## Mg$_{3}$MnTa$_{2}$N$_{6}$ (C2/m)
r2SCAN meta-GGA results
resistivity times mean free path along worst axis: 278 ×10⁻¹⁶ Ω m²

## Mg$_{2}$NiIn$_{2}$ (I4$_{1}$/amd)
r2SCAN meta-GGA results
resistivity times mean free path along worst axis: 10.2 ×10⁻¹⁶ Ω m²

## EuIr$_{2}$Si$_{2}$ (I4/mmm)
r2SCAN meta-GGA results
resistivity times mean free path along worst axis: 24.2 ×10⁻¹⁶ Ω m²

## Ni$_{2}$Cu$_{5}$Zn$_{2}$ (Cm)
r2SCAN meta-GGA results
resistivity times mean free path along worst axis: 11.8 ×10⁻¹⁶ Ω m²

## La$_{6}$ZnGe$_{2}$ (Immm)
r2SCAN meta-GGA results
resistivity times mean free path along worst axis: 64.5 ×10⁻¹⁶ Ω m²

## Mg$_{3}$RuPd$_{2}$Sn$_{3}$ (P$\bar{6}$2m)
r2SCAN meta-GGA results
resistivity times mean free path along worst axis: 26.3 ×10⁻¹⁶ Ω m²

## Ba$_{2}$Rh$_{4}$Sn$_{3}$Sb (P$\bar{4}$m2)
r2SCAN meta-GGA results
resistivity times mean free path along worst axis: 89.2 ×10⁻¹⁶ Ω m²
spin polarisation of current: 4 %

## Cu$_{4}$InGa (C2/m)
r2SCAN meta-GGA results
resistivity times mean free path along worst axis: 13.0 ×10⁻¹⁶ Ω m²

## BaPdZnGa$_{2}$ (I$\bar{4}$m2)
r2SCAN meta-GGA results
resistivity times mean free path along worst axis: 24.3 ×10⁻¹⁶ Ω m²

## Ni$_{2}$PdAs (Cmcm)
r2SCAN meta-GGA results
resistivity times mean free path along worst axis: 16.3 ×10⁻¹⁶ Ω m²

## HfTi$_{4}$Zn (P4/mmm)
r2SCAN meta-GGA results
resistivity times mean free path along worst axis: 15.8 ×10⁻¹⁶ Ω m²

## LaIrSn (P$\bar{6}$2m)
r2SCAN meta-GGA results
resistivity times mean free path along worst axis: 26.2 ×10⁻¹⁶ Ω m²

## V3B2 (P4/mbm)
r2SCAN meta-GGA results
resistivity times mean free path along worst axis: 16.7 ×10⁻¹⁶ Ω m²

## Zr$_{4}$GaN$_{2}$ (Cmcm)
r2SCAN meta-GGA results
resistivity times mean free path along worst axis: 40.6 ×10⁻¹⁶ Ω m²

## Hf3Ni7P4 (C2/m)
r2SCAN meta-GGA results
resistivity times mean free path along worst axis: 36.1 ×10⁻¹⁶ Ω m²

## Eu$_{3}$SbO$_{6}$ (R$\bar{3}$)
r2SCAN meta-GGA results
resistivity times mean free path along worst axis: 156 ×10⁻¹⁶ Ω m²
spin polarisation of current: 100 %

## Sr$_{2}$RhPt$_{3}$In$_{4}$ (P$\bar{4}$m2)
r2SCAN meta-GGA results
resistivity times mean free path along worst axis: 27.4 ×10⁻¹⁶ Ω m²

## Ni$_{2}$Pt$_{3}$Ga$_{3}$ (P6$_{3}$/mcm)
r2SCAN meta-GGA results
resistivity times mean free path along worst axis: 18.2 ×10⁻¹⁶ Ω m²

## Ca$_{2}$Rh$_{3}$PtGe$_{4}$ (P$\bar{4}$m2)
r2SCAN meta-GGA results
resistivity times mean free path along worst axis: 24.2 ×10⁻¹⁶ Ω m²

## Mn$_{5}$Pd$_{4}$Au (P4/mmm)
r2SCAN meta-GGA results
resistivity times mean free path along worst axis: 102 ×10⁻¹⁶ Ω m²

## MoFeP (Pnma)
r2SCAN meta-GGA results
resistivity times mean free path along worst axis: 45.9 ×10⁻¹⁶ Ω m²

## B2CHoNi2 (I4/mmm)
r2SCAN meta-GGA results
resistivity times mean free path along worst axis: 11.4 ×10⁻¹⁶ Ω m²

## Ba$_{2}$Pd$_{4}$AgGa$_{3}$ (P$\bar{4}$m2)
r2SCAN meta-GGA results
resistivity times mean free path along worst axis: 30.6 ×10⁻¹⁶ Ω m²

## Sr$_{3}$Pt$_{4}$Ga$_{7}$ (C2/m)
r2SCAN meta-GGA results
resistivity times mean free path along worst axis: 39.4 ×10⁻¹⁶ Ω m²